Compound, Symmetry, Method, Superconducting temperature by isotropic Eliashberg theory in r2SCAN [K]
NaThRuH6, F-43m, isotropic Eliashberg theory in r2SCAN, 0.5
orthorhombic RuIrB4, No. 25, isotropic Eliashberg theory in r2SCAN, 23.2
hexagonal YbAuBi, No. 186, isotropic Eliashberg theory in r2SCAN, 0.0
cubic TiNbRu2, No. 225, isotropic Eliashberg theory in r2SCAN, 16.7
tetragonal Pd3Hg, No. 139, isotropic Eliashberg theory in r2SCAN, 0.0
tetragonal PaPt5Si, No. 123, isotropic Eliashberg theory in r2SCAN, 0.5